DFT results

Task: estimate the r²SCAN+U result for rhombohedral CrNi2O24P6Ti3 [R3] (600 K).
Answer: frequency ω at which the normalized cumulative κL reaches 50% 60 cm^-1 and frequency ω at which the normalized cumulative κL reaches 90% 197 cm^-1

Task: estimate the r²SCAN result for rhombohedral GaPSZn [R3m] (300 K).
Answer: frequency ω at which the normalized cumulative κL reaches 50% 49 cm^-1 and frequency ω at which the normalized cumulative κL reaches 90% 112 cm^-1

Task: estimate the r²SCAN+rVV10 result for rhombohedral FIrSe2 [R3m] (300 K).
Answer: frequency ω at which the normalized cumulative κL reaches 50% 46 cm^-1 and frequency ω at which the normalized cumulative κL reaches 90% 131 cm^-1

Task: estimate the r²SCAN result for tetragonal aluminium antimonate [I4_1md] (600 K).
Answer: frequency ω at which the normalized cumulative κL reaches 50% 97 cm^-1 and frequency ω at which the normalized cumulative κL reaches 90% 259 cm^-1

Task: estimate the r²SCAN result for monoclinic gallium orthoniobate [C2/m] (300 K).
Answer: frequency ω at which the normalized cumulative κL reaches 50% 64 cm^-1 and frequency ω at which the normalized cumulative κL reaches 90% 242 cm^-1

Task: estimate the r²SCAN result for monoclinic lithium copper pyrophosphate [C2/c] (300 K).
Answer: frequency ω at which the normalized cumulative κL reaches 50% 50 cm^-1

Task: estimate the r²SCAN result for Sr2NCl [R-3m] (at 300 K).
Answer: frequency ω at which the normalized cumulative κL reaches 50% 76 cm^-1 and frequency ω at which the normalized cumulative κL reaches 90% 143 cm^-1

Q: What does r²SCAN give for zircon-type yttrium orthoarsenate [I4_1/amd] (300 K)?
A: The frequency ω at which the normalized cumulative κL reaches 50% is 82 cm^-1 and the frequency ω at which the normalized cumulative κL reaches 90% is 203 cm^-1.

Task: estimate the r²SCAN result for rhombohedral B13C2 (600 K).
Answer: frequency ω at which the normalized cumulative κL reaches 50% 177 cm^-1 and frequency ω at which the normalized cumulative κL reaches 90% 436 cm^-1

Task: estimate the r²SCAN+rVV10 result for 2H-SnS2 [P-3m1] (at 600 K).
Answer: frequency ω at which the normalized cumulative κL reaches 50% 56 cm^-1 and frequency ω at which the normalized cumulative κL reaches 90% 139 cm^-1

Task: estimate the r²SCAN+U result for monoclinic CoK2O2 [P2_1/c] (300 K).
Answer: frequency ω at which the normalized cumulative κL reaches 50% 51 cm^-1 and frequency ω at which the normalized cumulative κL reaches 90% 134 cm^-1

Task: estimate the r²SCAN+rVV10 result for CsBaPS4 [Pnma] (at 300 K).
Answer: frequency ω at which the normalized cumulative κL reaches 50% 27 cm^-1 and frequency ω at which the normalized cumulative κL reaches 90% 88 cm^-1

Task: estimate the r²SCAN+rVV10 result for CsPrZnTe3 [Cmcm] (at 300 K).
Answer: frequency ω at which the normalized cumulative κL reaches 50% 30 cm^-1 and frequency ω at which the normalized cumulative κL reaches 90% 88 cm^-1

Q: What does r²SCAN+rVV10 give for cubic AsIn4Sb3 [P-43m] (600 K)?
A: The frequency ω at which the normalized cumulative κL reaches 50% is 27 cm^-1 and the frequency ω at which the normalized cumulative κL reaches 90% is 74 cm^-1.

Q: What does r²SCAN+rVV10 give for InAsS4 [I-4] (at 300 K)?
A: The frequency ω at which the normalized cumulative κL reaches 50% is 37 cm^-1 and the frequency ω at which the normalized cumulative κL reaches 90% is 64 cm^-1.

Q: What does r²SCAN+U give for tetragonal InMgO4V [P4_122] (600 K)?
A: The frequency ω at which the normalized cumulative κL reaches 50% is 70 cm^-1 and the frequency ω at which the normalized cumulative κL reaches 90% is 199 cm^-1.

Q: What does r²SCAN+rVV10 give for rhombohedral CoI12Tb7 [R-3] (600 K)?
A: The frequency ω at which the normalized cumulative κL reaches 50% is 20 cm^-1 and the frequency ω at which the normalized cumulative κL reaches 90% is 55 cm^-1.

Q: What does r²SCAN give for hexagonal Ca5O13V3 [P6_3/m] (300 K)?
A: The frequency ω at which the normalized cumulative κL reaches 50% is 62 cm^-1 and the frequency ω at which the normalized cumulative κL reaches 90% is 229 cm^-1.

Q: What does r²SCAN give for monoclinic AgO6PtSr2 [P2_1/c] (300 K)?
A: The frequency ω at which the normalized cumulative κL reaches 50% is 52 cm^-1 and the frequency ω at which the normalized cumulative κL reaches 90% is 146 cm^-1.

Task: estimate the r²SCAN+U result for trigonal BaFeO6Rh [P312] (300 K).
Answer: frequency ω at which the normalized cumulative κL reaches 50% 64 cm^-1 and frequency ω at which the normalized cumulative κL reaches 90% 252 cm^-1

Task: estimate the r²SCAN result for LaBN2 [P-1] (at 600 K).
Answer: frequency ω at which the normalized cumulative κL reaches 50% 56 cm^-1 and frequency ω at which the normalized cumulative κL reaches 90% 227 cm^-1

Task: estimate the r²SCAN result for tetragonal CaMgSn [P4/nmm] (300 K).
Answer: frequency ω at which the normalized cumulative κL reaches 50% 60 cm^-1 and frequency ω at which the normalized cumulative κL reaches 90% 152 cm^-1

Task: estimate the r²SCAN+rVV10 result for orthorhombic AlScSe3 [Pnma] (300 K).
Answer: frequency ω at which the normalized cumulative κL reaches 50% 40 cm^-1 and frequency ω at which the normalized cumulative κL reaches 90% 99 cm^-1

Q: What does r²SCAN+rVV10 give for trigonal BaBi2Ca2 [P-3m1] (600 K)?
A: The frequency ω at which the normalized cumulative κL reaches 50% is 38 cm^-1 and the frequency ω at which the normalized cumulative κL reaches 90% is 64 cm^-1.